Calculated properties

Formula & Symmetry & System & Theory & Remark & Result \\
\hline
MoTa$_{2}$Te$_{3}$S$_{3}$ & No. 8 & - & r2SCAN+D3(BJ) & - & density 7.581 g/cm³; mean distance to the nearest neighbour 2.526 Å; lattice constant a 13.98 Å; lattice constant b 3.484 Å; lattice constant c 9.324 Å; β of the conventional cell 115.3 ° \\
Ag$_{3}$O & No. 162 & - & r2SCAN meta-GGA & - & mean Bader charge (Ag) 0.35 e; mean Bader charge (O) -1.05 e \\
Pd$_{5}$Ce$_{3}$Si & No. 74 & - & r2SCAN meta-GGA & - & plasma frequency 1.98 eV; rms Fermi velocity 2.21 ×10⁵ m/s; resistivity times mean free path 33.5 ×10⁻¹⁶ Ω m²; lowest plasma frequency 1.76 eV; highest plasma frequency 2.30 eV; resistivity times mean free path along best axis 26.7 ×10⁻¹⁶ Ω m² \\
Sb$_{2}$Te$_{3}$ & No. 12 & Sn$_{\mathrm{Sb}}$, 4i site at (0.02, 0, 0.29) & r2SCAN+rVV10 with HSE06 band edges & further charges may be stable & transition level above valence band (+1/-1) 0.09 eV; transition level below conduction band (+1/-1) 0.43 eV \\